Calculated properties

[r2SCAN] monoclinic Ca3Ge2P4 (space group P2_1/c, No. 14): compression modulus = 58 GPa